Simulation summary

Q: What does r2SCAN give for the Zr 3d level in MAX-phase InNZr<sub>2</sub> (reference: zirconium, in space group 194)?
A: The XPS binding energy referenced to E<sub>F</sub> is 179.27 eV, the XPS chemical shift is 0.47 eV, the initial-state term of the binding energy shift ΔE<sub>B</sub> is 0.38 eV and the BE shift due to core-hole screening is 0.10 eV.

Task: estimate the r2SCAN result for the Ta 4f level in Sn<sub>2</sub>Ta [Fddd] (reference: tantalum, in space group 229).
Answer: XPS binding energy referenced to E<sub>F</sub> 22.52 eV, XPS chemical shift 0.92 eV, initial-state term of the binding energy shift ΔE<sub>B</sub> 0.97 eV and BE shift due to core-hole screening -0.05 eV

Task: estimate the HSE06 result for the Al 2p3/2 core level of AuAl [Pnma].
Answer: XPS binding energy referenced to E<sub>F</sub> 73.49 eV